Simulation summary

[r2SCAN] HfIrPt2 (P4/mmm): states at the Fermi level per eV per atom of its element (Hf 5d) = 0.10, states at the Fermi level per eV per atom of its element (Ir 5d) = 0.94, states at the Fermi level per eV per atom of its element (Pt 5d) = 0.70
[r2SCAN+rVV10] Ti3Se2 (I4/mmm): states at the Fermi level per eV per atom of its element (Ti 3d) = 0.59, states at the Fermi level per eV per atom of its element (Se 4p) = 0.043